1. FeSi4P4 (space group P1): r2SCAN mean Fe on-site force constant 287 N/m, mean Si on-site force constant 222 N/m, mean P on-site force constant 235 N/m